Simulation summary

At the DFT-r2SCAN level, Al<sub>2</sub>GeSe (I-42d) shows a main Raman peak position of 310 cm-1, a percent area of the most intense Raman band of 68, a Raman efficiency of the strongest peak of 4500 ×10⁻⁹ per cm per sr, a total Raman efficiency S<sub>tot</sub> of 6700 ×10⁻⁹ per cm per sr and an average electronic permittivity ε<sub>el</sub> of 9.22.

At the DFT-r2SCAN level, Ti<sub>3</sub>W (Fm-3m) shows a main Raman peak position of 216 cm-1.